Calculated properties

r2SCAN+U run on AuCrO2 (space group R-3m) finished: average spin moment per Cr atom including induced moments = 3 μB
DFT-r2SCAN run on hexagonal PdPt2Zn3Zr3 (space group P-62m) finished: mean imaginary part of the interband dielectric function from 800 to 2500 nm = 36
r2SCAN+rVV10 run on TaN (10-10) (P-6m2) on a rhombohedral NaHF2 (01-12) substrate (remark: this method failed a lab check: work of separation) finished: work of separation per unit area = 0.40 J/m2
r2SCAN+U run on monoclinic Au2GeNiO4 (space group P2/m) finished: magnetic moment per atom = 0.0 μ_B/atom
r2SCAN+rVV10 run on triclinic C10H10Cl3MnN2O (space group P-1) finished: zz component of the Mn electric-field-gradient tensor in its principal axis system = -3.89 ×10²¹ V/m², quadrupole asymmetry parameter for manganese = 0.38, magnitude of e²qQ/h at the Mn site = 31.1 MHz, highest zero-field quadrupole resonance frequency of the Mn nuclei = 9.07 MHz, zz component of the O electric-field-gradient tensor in its principal axis system = -14.5 ×10²¹ V/m², quadrupole asymmetry parameter for oxygen = 0.70
SOGGA run on ZnHg4Se2Te3 (space group I-4m2), +0.5% biaxial strain in the (001) plane finished: average volume per atom = 31 Å^3/atom
DFT (LDA) run on orthorhombic FePd3 (space group Pmmn), spins up-up-down-down finished: magnetic moment per atom = 0.0 μ_B/atom; vs observed: FePd3 (Cu3Au type, Pm-3m): saturation moment per atom 1.1 μB (polycrystal, atomically ordered, extrapolated to 0 K, magnetisation)
DFT-r2SCAN run on tetragonal STi3 (space group I-4) finished: Drude plasma frequency = 1.64 eV, root mean square (RMS) electron velocity on the Fermi surface = 1.35 ×10⁵ m/s, resistivity–mean free path product (ρλ) = 27.2 ×10⁻¹⁶ Ω m², lowest Drude plasma frequency = 1.41 eV, max. plasma freq. = 1.74 eV, ρλ product along the best axis = 24.6 ×10⁻¹⁶ Ω m²
r2SCAN with HSE06 band edges run on orthorhombic BeMgO2 (space group Pna2_1), Al-for-Mg substitution (Al_Mg), in the growth that favours it most finished: formation energy at the VBM for charge state +1 = -4.55 eV, formation energy at the VBM for charge state 0 = 1.88 eV, formation energy at the VBM for charge state -1 = 9.14 eV
BEEF-vdW run on beta-K2SO4-type barium orthosilicate finished: E_f = -3.1 eV atom⁻¹; vs observed: formation enthalpy -549.03 kcal/mol (298 K)
r2SCAN+rVV10 run on monoclinic C12H13Cl3O (space group P2_1) finished: n-type DOS effective mass = 6.4 m_0, CB effective density of states at 300 K = 4e+20 cm⁻³, spacing of the two lowest CBs = 0.00 eV, effective hole mass = 33 m_0, m*_DOS,h = 13 m_0, VB effective density of states at 300 K = 1.2e+21 cm⁻³
r2SCAN+rVV10 run on monoclinic La6S2SbTe3 (space group C2/m) finished: average volume per atom = 31 Å^3/atom